Computed values

Pb₄AlSb₃O₁₃ (R3m) by r2SCAN shifted to the HSE06 gap -> ordinary refractive index at 589 nm 2.28, refractive index along the c axis at 589 nm 2.30
AlB2-type NbB2 (P6/mmm), +6.75% shear strain between [1-100] and [11-20] by LDA -> electronic DOS in a window of about ±0.2 eV centered on the Fermi energy 0.344 states/eV per atom, Fermi-surface average of vF 8.032 10⁵ m/s